Computed values

Task: estimate the PET-OMat-S+D3(BJ) (machine-learned potential) result for InTeI [P2₁/c, no. 14].
Answer: conventional cell volume 423.9 Å³ and number of formula units Z 4

Task: estimate the MACE-MPA-0+D3(BJ) (machine-learned potential) result for C5H4Br2OS2 [C2/c].
Answer: conventional cell volume 881.8 Å³, number of atoms in the cell 56 and volume per atom 15.75 Å³

Q: What does r2SCAN give for cubic perovskite SrTaO3 [Pm-3m]?
A: The conventional cell volume is 65.84 Å³, the number of formula units Z is 1 and the volume per atom is 13.17 Å³.

Task: estimate the PBEsol result for GaIn₂Cd₃Sb₃S₃ [Cm, no. 8].
Answer: conventional cell volume 687.7 Å³ and number of atoms in the cell 24

Task: estimate the r2SCAN result for Al₃CuAs₂S₂ [P-4m2, no. 115].
Answer: conventional cell volume (8 atoms) 164.3 Å³

Q: What does r2SCAN give for BeRb₄AsP [P1, no. 1]?
A: The conventional cell volume (Z = 3) is 785.7 Å³.

Q: What does SOGGA give for Nb₂SrO₆ [C2/m, no. 12]?
A: The conventional cell volume is 260.6 Å³ and the number of atoms in the cell is 18.

Task: estimate the r2SCAN result for Ir₃NiSr₂As₄ [P-4m2, no. 115].
Answer: conventional cell volume 186.6 Å³ and number of atoms in the cell 10

Task: estimate the PBEsol result for Sn₃Pd₃Cu₅ [Cm, no. 8].
Answer: conventional cell volume (Z = 2) 325.5 Å³

Task: estimate the LDA result for Ga₃Y [Pm-3m, no. 221].
Answer: conventional cell volume (Z = 1) 72.03 Å³

Task: estimate the HSE06 result for Rh₄Y₃CeP₄ [C2, no. 5].
Answer: conventional cell volume 440.2 Å³ and number of formula units Z 2

Q: What does HSE06 give for SrBiO3 [P21/c]?
A: The conventional cell volume is 308.3 Å³ and the number of atoms in the cell is 20.